At the SevenNet-l3i5 (machine-learned potential) level, MgGeP2 (R-3m) shows a volume of 18 Å³ per atom.
At the HSE06 level, Mg2PbP2 (P63/mmc) shows a computed band gap of 0.8 eV.
At the PBEsol level, rhombohedral Sb (#166) (biaxially strained by +2% in the (0001) plane, cell otherwise fixed) (remark: doubtful) shows a Drude plasma energy (mean over directions) of 2.481 eV, a Drude plasma energy (in the basal plane) of 2.698 eV, a resistivity times mean free path, ρλ (mean over directions) of 75.11 10⁻¹⁶ Ω m² and a resistivity times mean free path, ρλ (in the basal plane) of 66.97 10⁻¹⁶ Ω m².
At the r²SCAN+rVV10 level, monoclinic Sr$_{4}$PbO$_{5}$ (#11) shows a density of 6.19 g/cm³, an energy above competing phases of 29 meV/atom and a cohesive energy of 5.17 eV/atom.
At the HSE (33% exact exchange) defect and phase energies in mass action level, beryllium-doped GaP with a dopant concentration of 10^18.8 cm⁻³, grown at 900 °C and anion share 0 shows a log10 of the solubility per cm³ of 18.53 and a supersaturation of 0.0789 eV.
According to PET-OMAD, Reuss's bound at 300 K (on a structure that the potential relaxed and DFT didn't), CuPt-ordered In$_{2}$SbAs has a Reuss bulk modulus at 300 K by a learned potential of 45 GPa.
At the r2SCAN level, tetragonal Nb$_{2}$VAl (#131) (nonmagnetic calculation) shows a volume of 16 Å³ per atom.
At the r2SCAN level, LaVTcB6 (Imm2) shows a volume of 10 Å³ per atom.
According to r2SCAN, hexagonal LuPtIn (#189) has a volume of 21 Å³ per atom.
At the PBEsol level, half-Heusler TiNiSb shows an elastic constant C44 of 63.09 GPa, a Poisson's ratio (Hill average) of 0.302, a longitudinal speed of sound in a polycrystal of 5.484 km/s, a transverse speed of sound in a polycrystal of 2.923 km/s and an elastic Debye temperature of 379.0 K.
According to r2SCAN, rhombohedral Ta$_{3}$C$_{2}$ (#166) has a magnetic moment of 0.0 μB per atom.
According to r²SCAN+rVV10, monoclinic Cu$_{2}$Mn$_{3}$O$_{8}$ (#12) has a density of 5.43 g/cm³, an energy above competing phases of 17 meV/atom and a cohesive energy of 4.85 eV/atom. Experimentally, it has a density of 5.23 g/cm³ (monoclinic, single crystal, directly measured density, not X-ray).
According to PBE, tetragonal KPb$_{2}$ (#140) has a magnetic moment of 0.0 μB per atom.
According to HSE06, triclinic TaI$_{3}$Br (#2) has a computed band gap of 1.6 eV.
At the r2SCAN level, NaTiON (Pbcm) shows an electrons' least distance to the next band, among the states near their edge of 2.01 eV, a holes' least distance to the next band, among the states near their edge of 0.82 eV and a mean mass of the heavier carrier of 0.27 mₑ.
According to r²SCAN+rVV10, monoclinic Y$_{2}$SnSe$_{5}$ (#11) has a formation energy of -1.4 eV per atom.
According to r2SCAN, tetragonal SrCu$_{4}$Sb$_{3}$ (#123) has a density of 7.00 g/cm³, an energy above competing phases of 71 meV/atom, a cohesive energy of 3.37 eV/atom and a states at Fermi level of 0.30 per eV per atom.
According to r2SCAN, cubic Li$_{2}$PdAl (#216) has a share of sunlight that a flat surface absorbs of 16 %, a plasmonic quality −ε1/ε2 at 633 nm of 3.42, a reflectance at 633 nm of 87 % and a transmittance of daylight through a film 10 nm thick of 52 %.
According to PBE, defect chalcopyrite CdGa2Te4 (I-4) has a computed smallest direct gap of 1.063 eV.
At the r²SCAN+rVV10 level, trigonal MgGe$_{2}$Se$_{2}$ (#164) shows a computed Kane energy of the transition across the least direct gap of 7.44 eV and a computed height of the onset of absorption above the band gap of 0.06 eV.
At the r2SCAN level, AlB2P3O12 (C2) shows a density of 2.62 g/cm³, an energy above competing phases of 16 meV/atom and a cohesive energy of 5.94 eV/atom.
At the r2SCAN level, cubic BaTe (#216) shows a magnetic moment of 0.0 μB per atom.
According to r²SCAN+rVV10, tetragonal Cs$_{2}$CaBr$_{4}$ (#139) has a hole self-trapping energy of 0.92 eV, a depth of the self-trapped hole's level of 2.49 eV and a hole hopping barrier of 0.19 eV.
At the r²SCAN, of the electrons alone level, TlYTe2 (R-3m) shows a birefringence of 0.098 and a refractive index of 2.979.